Pb₂U₃Se₈ (C2/m) / r²SCAN+rVV10 / computed band gap 0.00 eV
Ti₆Sn₂As (P6̄2m) / r2SCAN meta-GGA / density 6.18 g/cm³ / energy above competing phases 0 meV/atom / cohesive energy 4.73 eV/atom / states at Fermi level 0.55 per eV per atom
La₃CuSnSe₇ (P6₃), Mg substitutional on La (Mg_La), at the chemical potential limit most favorable to the defect / r²SCAN+rVV10 with HSE06 band edges (remark: further charges may be stable) / formation energy with Fermi level at valence band top (charge +1) 1.79 eV / formation energy with Fermi level at valence band top (charge 0) 1.50 eV / formation energy with Fermi level at valence band top (charge -1) 1.98 eV
La5SbSe4 (Immm) / r²SCAN+rVV10 / absorption of a small sphere in water (400 to 700 nm) 18 μm²/μm³ / absorption of a small sphere in water (700 to 1350 nm) 25 μm²/μm³